Task: estimate the mBEEF result for LaSc2NS2 (space group P-3m1, No. 164).
Answer: conventional cell volume (6 atoms) 105.4 Å³

Task: estimate the r2SCAN result for Hf2CN (space group P4/mmm).
Answer: conventional cell volume (4 atoms) 48.12 Å³ and volume per atom 12.03 Å³

Q: What does r2SCAN give for Cs2AgCoCl6 (space group P-3m1, No. 164)?
A: The unit cell volume (10 atoms) is 287.0 Å³.

Task: estimate the rev-vdW-DF2 result for β-SnS (space group Cmcm).
Answer: cell volume V 193.1 Å³ and number of atoms in the cell 8

Q: What does rigid-ion Morse (force field) give for BaSrCa2O4 (space group Cmmm, No. 65)?
A: The volume of the unit cell is 261.1 Å³ and the number of formula units Z is 2.

Q: What does PBEsol give for Ta3Au (space group Cmmm, No. 65)?
A: The unit cell volume (Z = 2) is 138.8 Å³.

Q: What does r2SCAN+rVV10 give for C9H6O4 (space group P21/c, No. 14)?
A: The unit-cell volume is 693.9 Å³ and the number of formula units Z is 4.

Task: estimate the PBEsol result for barium yttrium tantalate (space group C2/m, No. 12).
Answer: cell volume V 296.3 Å³ and number of formula units Z 2